DFT results

At the r²SCAN+rVV10 level, amorphous Ti0.33Bi0.31Ta0.24La0.12O1.9 (remark: a learned potential made the glass) shows an average Z*(Bi) of 4.41 e, an average Z*(La) of 4.49 e, an average Z*(O) of -2.62 e, an average Z*(Ta) of 6.16 e and an average Z*(Ti) of 4.96 e.
At the r²SCAN+rVV10 level, amorphous In0.61Al0.39Ox (remark: a learned potential made the glass) shows an average Z*(Al) of 2.79 e, an average Z*(In) of 3.22 e and an average Z*(O) of -2.03 e.
At the r²SCAN+rVV10 level, amorphous InSnZnOx (In:Sn:Zn = 34:34:32) (remark: a learned potential made the glass) shows an average Z*(In) of 3.28 e, an average Z*(O) of -2.11 e, an average Z*(Sn) of 4.04 e and an average Z*(Zn) of 2.17 e.
At the r²SCAN+rVV10 level, amorphous Ge43Se40S17 (remark: a learned potential made the glass) shows an average Z*(Ge) of 2.26 e, an average Z*(S) of -1.94 e and an average Z*(Se) of -1.61 e.
According to r²SCAN+rVV10, amorphous Al0.62Si0.28Zr0.1O1.69 (remark: a learned potential made the glass) has an average Z*(Al) of 2.82 e, an average Z*(O) of -1.83 e, an average Z*(Si) of 3.22 e and an average Z*(Zr) of 4.42 e.
At the r²SCAN+rVV10 level, amorphous C47Si46H7 at 2.418 g/cm³ (remark: a learned potential made the glass; the glass is under strong stress) shows an average Z*(C) of -2.44 e, an average Z*(H) of -0.16 e and an average Z*(Si) of 2.54 e.
According to r²SCAN+rVV10, amorphous Se0.55As0.39S0.06 (remark: a learned potential made the glass) has an average Z*(As) of 1.74 e, an average Z*(S) of -1.57 e and an average Z*(Se) of -1.07 e.
At the r²SCAN+rVV10 level, amorphous Zr0.5Ti0.42La0.08O1.96 (remark: a learned potential made the glass) shows an average Z*(La) of 4.54 e, an average Z*(O) of -2.60 e, an average Z*(Ti) of 4.97 e and an average Z*(Zr) of 5.32 e.
At the r²SCAN+rVV10 level, amorphous As0.44S0.38In0.18 (remark: a learned potential made the glass) shows an average Z*(As) of 0.46 e, an average Z*(In) of 3.39 e and an average Z*(S) of -2.15 e.
At the r²SCAN+rVV10 level, amorphous Hf0.41La0.37Sc0.22O1.7 (remark: a learned potential made the glass) shows an average Z*(Hf) of 4.83 e, an average Z*(La) of 4.19 e, an average Z*(O) of -2.55 e and an average Z*(Sc) of 3.67 e.
At the r²SCAN+rVV10 level, amorphous Ta0.5Y0.5O2 (remark: a learned potential made the glass) shows an average Z*(O) of -2.39 e, an average Z*(Ta) of 5.60 e and an average Z*(Y) of 3.99 e.